{"compound": "Pd7GaTe2", "space_group": "I4/mmm", "method": "r²SCAN", "5s-projected electron count per Te site in the occupied bands": 1.7, "centre of gravity of the occupied Te 5s states with respect to the Fermi energy [eV]": -12.81, "5p-projected electron count per Te site in the occupied bands": 4.1, "centre of gravity of the occupied Te 5p states with respect to the Fermi energy [eV]": -4.77}
{"compound": "NbRhIrGa", "space_group": "I-4m2", "method": "r²SCAN", "4d-projected electron count per Nb site in the occupied bands": 4.1, "centre of gravity of the occupied Nb 4d states with respect to the Fermi energy [eV]": -3.71, "4d-projected electron count per Rh site in the occupied bands": 8.3, "centre of gravity of the occupied Rh 4d states with respect to the Fermi energy [eV]": -3.33, "5d-projected electron count per Ir site in the occupied bands": 7.9, "centre of gravity of the occupied Ir 5d states with respect to the Fermi energy [eV]": -3.62}
{"compound": "EuScAs", "space_group": "I4/mmm", "method": "r²SCAN", "5d-projected electron count per Eu site in the occupied bands": 1.7, "4f-projected electron count per Eu site in the occupied bands": 6.8, "centre of gravity of the occupied Eu 4f states with respect to the Fermi energy [eV]": -0.43, "3d-projected electron count per Sc site in the occupied bands": 1.8, "centre of gravity of the occupied Sc 3d states with respect to the Fermi energy [eV]": -1.68, "4s-projected electron count per As site in the occupied bands": 1.5}
{"compound": "BaRh2Si2", "space_group": "I4/mmm", "method": "r²SCAN", "5p-projected electron count per Ba site in the occupied bands": 6.0, "centre of gravity of the occupied Ba 5p states with respect to the Fermi energy [eV]": -13.75, "4d-projected electron count per Rh site in the occupied bands": 8.4, "centre of gravity of the occupied Rh 4d states with respect to the Fermi energy [eV]": -3.41, "3p-projected electron count per Si site in the occupied bands": 2.9, "centre of gravity of the occupied Si 3p states with respect to the Fermi energy [eV]": -3.39}
{"compound": "C8H8HoNO9", "space_group": "P-1", "method": "r²SCAN+rVV10", "2p-projected electron count per C site in the occupied bands": 2.4, "centroid of the occupied C 2p PDOS (E_VBM = 0) [eV]": -5.82, "2p-projected electron count per O site in the occupied bands": 4.8, "centroid of the occupied O 2p PDOS (E_VBM = 0) [eV]": -3.70}
{"compound": "Sc3AgAl3Si2", "space_group": "P-62m", "method": "r²SCAN", "3d-projected electron count per Sc site in the occupied bands": 2.0, "centre of gravity of the occupied Sc 3d states with respect to the Fermi energy [eV]": -2.21, "4d-projected electron count per Ag site in the occupied bands": 9.7, "centre of gravity of the occupied Ag 4d states with respect to the Fermi energy [eV]": -6.69, "3p-projected electron count per Al site in the occupied bands": 2.4, "centre of gravity of the occupied Al 3p states with respect to the Fermi energy [eV]": -3.98}
{"compound": "hafnium tungstate (HfW2O8)", "space_group": "P-3m1", "method": "r²SCAN+rVV10", "5d-projected electron count per Hf site in the occupied bands": 1.6, "centroid of the occupied Hf 5d PDOS (E_VBM = 0) [eV]": -3.28, "5d-projected electron count per W site in the occupied bands": 3.1, "centroid of the occupied W 5d PDOS (E_VBM = 0) [eV]": -3.48, "2p-projected electron count per O site in the occupied bands": 4.8, "centroid of the occupied O 2p PDOS (E_VBM = 0) [eV]": -1.96}
{"compound": "Rb3Ce2PaS6", "space_group": "C2/m", "method": "r²SCAN+rVV10", "4p-projected electron count per Rb site in the occupied bands": 6.0, "centre of gravity of the occupied Rb 4p states with respect to the Fermi energy [eV]": -12.78, "5d-projected electron count per Ce site in the occupied bands": 1.7, "4f-projected electron count per Ce site in the occupied bands": 1.3, "centre of gravity of the occupied Ce 4f states with respect to the Fermi energy [eV]": -0.90, "6d-projected electron count per Pa site in the occupied bands": 2.3}
{"compound": "Mg2In5", "space_group": "I4/mmm", "method": "r²SCAN", "5s-projected electron count per In site in the occupied bands": 1.2, "centre of gravity of the occupied In 5s states with respect to the Fermi energy [eV]": -5.77, "5p-projected electron count per In site in the occupied bands": 2.4, "centre of gravity of the occupied In 5p states with respect to the Fermi energy [eV]": -3.05}
{"compound": "Y8C3OS3", "space_group": "R-3m", "method": "r²SCAN", "3p-projected electron count per S site in the occupied bands": 4.7, "centre of gravity of the occupied S 3p states with respect to the Fermi energy [eV]": -4.78}
{"compound": "Mg6ZnIn", "space_group": "P4/mmm", "method": "r²SCAN", "3d-projected electron count per Zn site in the occupied bands": 10, "centre of gravity of the occupied Zn 3d states with respect to the Fermi energy [eV]": -7.39, "5s-projected electron count per In site in the occupied bands": 1.7, "centre of gravity of the occupied In 5s states with respect to the Fermi energy [eV]": -5.62, "5p-projected electron count per In site in the occupied bands": 3.6, "centre of gravity of the occupied In 5p states with respect to the Fermi energy [eV]": -2.53}
{"compound": "MnCoGe", "space_group": "P-62m", "method": "r²SCAN", "3d-projected electron count per Mn site in the occupied bands": 5.7, "centre of gravity of the occupied Mn 3d states with respect to the Fermi energy [eV]": -2.45, "3d-projected electron count per Co site in the occupied bands": 8.0, "centre of gravity of the occupied Co 3d states with respect to the Fermi energy [eV]": -1.71, "4s-projected electron count per Ge site in the occupied bands": 1.5, "centre of gravity of the occupied Ge 4s states with respect to the Fermi energy [eV]": -9.45}
{"compound": "Ag2TcI6", "space_group": "R-3", "method": "r²SCAN+rVV10", "4d-projected electron count per Ag site in the occupied bands": 9.9, "centroid of the occupied Ag 4d PDOS (E_VBM = 0) [eV]": -2.91, "4d-projected electron count per Tc site in the occupied bands": 5.5, "centroid of the occupied Tc 4d PDOS (E_VBM = 0) [eV]": -3.09, "5p-projected electron count per I site in the occupied bands": 5.3, "centroid of the occupied I 5p PDOS (E_VBM = 0) [eV]": -2.41}
{"compound": "PuAu2Zn", "space_group": "R-3m", "method": "r²SCAN", "6d-projected electron count per Pu site in the occupied bands": 3.0, "centre of gravity of the occupied Pu 6d states with respect to the Fermi energy [eV]": -3.18, "5f-projected electron count per Pu site in the occupied bands": 5.4, "centre of gravity of the occupied Pu 5f states with respect to the Fermi energy [eV]": -1.17, "5d-projected electron count per Au site in the occupied bands": 9.6, "centre of gravity of the occupied Au 5d states with respect to the Fermi energy [eV]": -4.84}
{"compound": "Li2ScTiO4", "space_group": "Imm2", "method": "r²SCAN+U", "3d-projected electron count per Sc site in the occupied bands": 1.3, "centroid of the occupied Sc 3d PDOS (E_VBM = 0) [eV]": -5.06, "3d-projected electron count per Ti site in the occupied bands": 2.2, "centroid of the occupied Ti 3d PDOS (E_VBM = 0) [eV]": -3.48, "2p-projected electron count per O site in the occupied bands": 5.1, "centroid of the occupied O 2p PDOS (E_VBM = 0) [eV]": -4.62}
{"compound": "InTi4N2S", "space_group": "P-6m2", "method": "r²SCAN", "5s-projected electron count per In site in the occupied bands": 1.2, "centre of gravity of the occupied In 5s states with respect to the Fermi energy [eV]": -5.92, "5p-projected electron count per In site in the occupied bands": 2.3, "centre of gravity of the occupied In 5p states with respect to the Fermi energy [eV]": -3.18, "3d-projected electron count per Ti site in the occupied bands": 2.7, "centre of gravity of the occupied Ti 3d states with respect to the Fermi energy [eV]": -2.86}
{"compound": "NiIrTe6", "space_group": "R-3", "method": "r²SCAN", "3d-projected electron count per Ni site in the occupied bands": 8.8, "centre of gravity of the occupied Ni 3d states with respect to the Fermi energy [eV]": -2.61, "5d-projected electron count per Ir site in the occupied bands": 8.0, "centre of gravity of the occupied Ir 5d states with respect to the Fermi energy [eV]": -3.32, "5s-projected electron count per Te site in the occupied bands": 1.9, "centre of gravity of the occupied Te 5s states with respect to the Fermi energy [eV]": -11.71}
{"compound": "KCuZrTeS2", "space_group": "Cmcm", "method": "r²SCAN+rVV10", "3p-projected electron count per K site in the occupied bands": 6.0, "centre of gravity of the occupied K 3p states with respect to the Fermi energy [eV]": -15.03, "3d-projected electron count per Cu site in the occupied bands": 9.7, "centre of gravity of the occupied Cu 3d states with respect to the Fermi energy [eV]": -3.35, "4d-projected electron count per Zr site in the occupied bands": 2.7, "5s-projected electron count per Te site in the occupied bands": 1.8}
{"compound": "Zr2Co2Al", "space_group": "P4/mbm", "method": "r²SCAN", "4d-projected electron count per Zr site in the occupied bands": 3.2, "centre of gravity of the occupied Zr 4d states with respect to the Fermi energy [eV]": -2.19, "3d-projected electron count per Co site in the occupied bands": 7.8, "centre of gravity of the occupied Co 3d states with respect to the Fermi energy [eV]": -2.16, "3p-projected electron count per Al site in the occupied bands": 2.4, "centre of gravity of the occupied Al 3p states with respect to the Fermi energy [eV]": -2.54}
{"compound": "Rh2CrGa", "space_group": "P4/mmm", "method": "r²SCAN", "4d-projected electron count per Rh site in the occupied bands": 8.4, "centre of gravity of the occupied Rh 4d states with respect to the Fermi energy [eV]": -2.94, "3d-projected electron count per Cr site in the occupied bands": 4.8, "centre of gravity of the occupied Cr 3d states with respect to the Fermi energy [eV]": -2.07, "4s-projected electron count per Ga site in the occupied bands": 1.1, "centre of gravity of the occupied Ga 4s states with respect to the Fermi energy [eV]": -7.64}
{"compound": "Pd4Au3Ge", "space_group": "I4/mmm", "method": "r²SCAN", "4d-projected electron count per Pd site in the occupied bands": 9.4, "centre of gravity of the occupied Pd 4d states with respect to the Fermi energy [eV]": -2.81, "5d-projected electron count per Au site in the occupied bands": 9.7, "centre of gravity of the occupied Au 5d states with respect to the Fermi energy [eV]": -4.26, "4s-projected electron count per Ge site in the occupied bands": 1.5, "centre of gravity of the occupied Ge 4s states with respect to the Fermi energy [eV]": -9.12}
{"compound": "AuCr2HS4", "space_group": "P-6m2", "method": "r²SCAN", "3p-projected electron count per S site in the occupied bands": 4.7, "centroid of the occupied S 3p PDOS (E_VBM = 0) [eV]": -3.22}
{"compound": "Fe7(HPO4)4(PO4)2", "space_group": "P-1", "method": "r²SCAN+U", "2p-projected electron count per O site in the occupied bands": 5.1, "centroid of the occupied O 2p PDOS (E_VBM = 0) [eV]": -5.10}
{"compound": "V2CrZn", "space_group": "P4/mmm", "method": "r²SCAN", "3d-projected electron count per V site in the occupied bands": 4.0, "centre of gravity of the occupied V 3d states with respect to the Fermi energy [eV]": -1.73, "3d-projected electron count per Cr site in the occupied bands": 5.3, "centre of gravity of the occupied Cr 3d states with respect to the Fermi energy [eV]": -1.85, "3d-projected electron count per Zn site in the occupied bands": 9.9, "centre of gravity of the occupied Zn 3d states with respect to the Fermi energy [eV]": -7.24}